First-principles data

## AuMn4Zn3 [P4/mmm, no. 123]
GGA-PBEsol results
remark: another spin order may be lower
total moment μ_tot: 13.85 μB per formula unit

## CaGeI4 [C2/m, no. 12]
r2SCAN+rVV10 results
total moment μ_tot: 0.00 μB per formula unit